compound  symmetry  functional  energy relative to the P4/mmm structure [meV/atom]
Sr2SeTe  R-3m  r2SCAN  -25.50